{"compound": "YAgAs2", "space_group": "P4/nmm", "method": "SevenNet-0 (machine-learned potential)", "cell volume (8 atoms) [Å³]": 166.4}
{"compound": "CoAl", "space_group": "P213", "method": "DFT (PBE)", "unit cell volume (8 atoms) [Å³]": 96.89}
{"compound": "Pt4GeSi", "space_group": "P-6m2", "method": "SevenNet-0 (machine-learned potential)", "remark": "doubtful: it relaxed to a cell whose proportions differ from the given one's by over 8%", "unit-cell volume [Å³]": 91.78, "number of formula units Z": 1}
{"compound": "Sc3Te4Cl", "space_group": "C2/m", "method": "r2SCAN+rVV10", "volume of the unit cell (16 atoms) [Å³]": 503.0}
{"compound": "Cs2SnF4", "space_group": "Pnma", "method": "DFT (r2SCAN)", "volume of the conventional unit cell [Å³]": 644.3, "number of formula units Z": 4}
{"compound": "InGaN2", "space_group": "R-3m, No. 166", "method": "DFT (r2SCAN)", "conventional cell volume (hexagonal axes) [Å³]": 132.4, "number of formula units Z": 3}
{"compound": "CsSnVO4", "space_group": "P3m1, No. 156", "method": "r2SCAN+rVV10", "unit cell volume (Z = 1) [Å³]": 150.4}
{"compound": "H5NCl2", "space_group": "Imm2", "method": "PBEsol+D3(BJ)", "unit-cell volume (16 atoms) [Å³]": 209.2, "volume per atom [Å³]": 13.08}
{"compound": "Ir5Sn7", "space_group": "I4mm, No. 107", "method": "vdW-DF", "unit-cell volume [Å³]": 523.4, "number of formula units Z": 2, "volume per atom [Å³]": 21.81}
{"compound": "PtAu4Zn4", "space_group": "I4/mmm", "method": "DFT (r2SCAN)", "volume of the unit cell (18 atoms) [Å³]": 282.4}
{"compound": "Li6Zn4O7", "space_group": "R3, No. 146", "method": "DFT (r2SCAN)", "cell volume V (hexagonal axes) [Å³]": 509.0, "number of formula units Z": 3, "volume per atom [Å³]": 9.980}
{"compound": "Sn2SSe", "space_group": "R-3m, No. 166", "method": "PET-MAD-S 1.6 (machine-learned potential)", "unit-cell volume (hexagonal axes) [Å³]": 312.5, "number of formula units Z": 3, "volume per atom [Å³]": 26.04}
{"compound": "PdAuBe", "space_group": "P4/mmm", "method": "DFT (r2SCAN)", "unit-cell volume (Z = 4) [Å³]": 159.6, "volume per atom [Å³]": 13.30}
{"compound": "RbK2FeO3", "space_group": "C2/m, No. 12", "method": "PBE+U", "cell volume (Z = 4) [Å³]": 549.9}
{"compound": "TiMoAl6", "space_group": "C2/m", "method": "DFT (PBE)", "cell volume (Z = 2) [Å³]": 247.0}
{"compound": "Cu3NiTe2Se2", "space_group": "Cmm2, No. 35", "method": "MACE-MPA-0 (machine-learned potential)", "unit cell volume (Z = 2) [Å³]": 374.8}